Simulation summary

DFT (PBEsol) predicts that marcasite-type OsAs<sub>2</sub> has a volume of the conventional unit cell of 101.2 Å³ and a number of atoms in the cell of 6.
DFT (PBEsol) predicts that SrLuZn2Si2 (P-3m1) has a volume of the conventional unit cell (6 atoms) of 122.4 Å³ and a volume per atom of 20.39 Å³.
HSE06 hybrid DFT gives Sn<sub>2</sub>SeTe (R-3m, rhombohedral) a volume of the conventional unit cell (hexagonal axes) of 709.5 Å³ and a number of formula units Z of 6.
r2SCAN+rVV10 predicts that Sr<sub>2</sub>N (R-3m, rhombohedral) has a volume of the conventional unit cell (hexagonal axes, Z = 3) of 263.8 Å³.
PBE+U predicts that Cs<sub>4</sub>CdMn<sub>3</sub>F<sub>12</sub> (R-3m, rhombohedral) has a volume of the conventional unit cell (hexagonal axes) of 1135 Å³ and a number of atoms in the cell of 60.
PBE+D3(BJ) gives SrPbAsBr (Pmm2, orthorhombic) a volume of the conventional unit cell (4 atoms) of 168.2 Å³ and a volume per atom of 42.05 Å³.
vdW-DF-C09 predicts that SrY<sub>2</sub>H<sub>8</sub> (P4/mmm, tetragonal) has a volume of the conventional unit cell of 158.3 Å³ and a number of atoms in the cell of 11.
MACE-MPA-0 (machine-learned potential) gives Fe<sub>3</sub>HgC (Pm-3m, cubic) a volume of the conventional unit cell of 58.95 Å³, a number of formula units Z of 1 and a volume per atom of 11.79 Å³.
SCAN predicts that SrGe2Te3 (P-3m1) has a volume of the conventional unit cell of 179.7 Å³ and a number of atoms in the cell of 6.
HSE06 hybrid DFT gives full-Heusler Co<sub>2</sub>FeAl a volume of the conventional unit cell of 184.0 Å³ and a number of atoms in the cell of 16.
r2SCAN+rVV10 predicts that Ta2MnFeRu4 (I4/mmm) has a volume of the conventional unit cell (16 atoms) of 231.7 Å³.
DFT (PBE) gives YTaO<sub>4</sub> (P2<sub>1</sub>, monoclinic) a volume of the conventional unit cell of 145.5 Å³, a number of formula units Z of 2 and a volume per atom of 12.13 Å³.
r2SCAN meta-GGA predicts that Mg2Pd5CdPb2 (P4mm) has a volume of the conventional unit cell of 178.6 Å³, a number of atoms in the cell of 10 and a volume per atom of 17.86 Å³.
optB86b-vdW gives IrRh (P4/mmm) a volume of the conventional unit cell (2 atoms) of 28.10 Å³.
HSE06+D3 gives LuSb₁₅Br₄₈ (Cm) a volume of the conventional unit cell of 4013 Å³, a number of formula units Z of 2 and a volume per atom of 31.35 Å³.
DFT (PBE) predicts that IrNiSi2 (Pmc21) has a volume of the conventional unit cell (Z = 2) of 107.2 Å³.